DFT-LDA gives a 2D sheet of BN [P-6m2] (3 layers) a cleavage energy of 0.2 J/m2.

r²SCAN+D3(BJ) gives a 2D sheet of Ga6TeSe5 [Cm] (1 layer) (remark: doubtful) a cleavage energy of 0.3 J/m2.

r²SCAN+D3(BJ)-ATM predicts that a sheet of TiGePTe2 [R3m] (1 layer) has a cleavage energy of 0.3 J/m2.

PBE+rVV10L gives a 2D sheet of 2H-WTe2 (3 layers) a cleavage energy of 0.4 J/m2.

r²SCAN+D3(BJ) predicts that a 2D sheet of ordered W0.5Mo0.5STe [Cm] (2 layers) has a cleavage energy of 0.4 J/m2.

PBE+D3(BJ) gives a 2D sheet of PdTa2S4Se2 [Cm] (2 layers) a cleavage energy of 0.5 J/m2.

r²SCAN+rVV10 predicts that a sheet of Bi2SSe2 [R-3m] (1 layer) has a cleavage energy of 0.3 J/m2.

rev-vdW-DF2 predicts that a sheet of PbSnS2 [P21/m] (3 layers) has a cleavage energy of 0.5 J/m2.